BaLa$_{3}$Ru in C2/m, monoclinic
functional: r2SCAN
absorption of a small sphere in water (400 to 700 nm): 20 μm²/μm³
absorption of a small sphere in water (700 to 1350 nm): 6.5 μm²/μm³